Simulation summary

| Compound | Symmetry | Theory | Average distance between Sr and its 5 nearest neighbours [angstrom] | Average distance between Ba and its 5 nearest neighbours [angstrom] |
|---|---|---|---|---|
| BaSrScSbO6 | Cm | HSE06 | 2.743 | 2.797 |